First-principles data

compound, symmetry, system, functional, result, experiment
ZnEuFrTe3, Cmcm, -, r2SCAN+rVV10, field gradient Vzz (Zn) -2.73 ×10²¹ V/m²; field gradient's asymmetry (Zn) 0.37; quadrupole coupling size (Zn) 8.04 MHz; highest NQR line (Zn) 2.35 MHz, -
tetragonal ZrO2, -, under +4.5% shear between [100] and [001], vdW-DF2, theoretical band gap 4.01 eV, "unstrained ZrO2 (tetragonal, P42/nmc): band gap 5.8 eV"